First-principles data

## MnCo (space group Cm, No. 8)
r²SCAN results
normalized volume derivative of the magnetic moment, (V/M)(dM/dV): 0.72
incompressibility K: 127 GPa

## CaMnTi(PO4)3 (space group Cc, No. 9)
r2SCAN+U results
normalized volume derivative of the magnetic moment, (V/M)(dM/dV): 0.14
incompressibility K: 128 GPa

## Zr5Fe4Zn (space group P4/mmm, No. 123)
r²SCAN results
normalized volume derivative of the magnetic moment, (V/M)(dM/dV): 2.74
incompressibility K: 120 GPa

## Sc6AsO12 (space group R-3, No. 148)
r²SCAN results
normalized volume derivative of the magnetic moment, (V/M)(dM/dV): 0.28
incompressibility K: 180 GPa

## La3Mg5Ag2 (space group P4/mbm, No. 127)
r²SCAN results
normalized volume derivative of the magnetic moment, (V/M)(dM/dV): 1.33
incompressibility K: 44.4 GPa

## VNiPd6 (space group P4/mmm)
r²SCAN results
normalized volume derivative of the magnetic moment, (V/M)(dM/dV): 1.48
incompressibility K: 181 GPa

## Co3Ga2Al2 (space group R-3m, No. 166)
r²SCAN results
normalized volume derivative of the magnetic moment, (V/M)(dM/dV): 4.39
incompressibility K: 133 GPa

## CrRh2Al8 (space group Immm, No. 71)
r²SCAN results
normalized volume derivative of the magnetic moment, (V/M)(dM/dV): 8.12
incompressibility K: 125 GPa

## La2Fe2B2C (space group C2/m, No. 12)
r²SCAN results
normalized volume derivative of the magnetic moment, (V/M)(dM/dV): 4.22
incompressibility K: 91.6 GPa

## Sr4InP (space group C2/c, No. 15)
r²SCAN results
normalized volume derivative of the magnetic moment, (V/M)(dM/dV): -0.57
incompressibility K: 21.9 GPa

## Sc4O (space group Pm-3m, No. 221)
r²SCAN results
normalized volume derivative of the magnetic moment, (V/M)(dM/dV): 0.84
incompressibility K: 82.7 GPa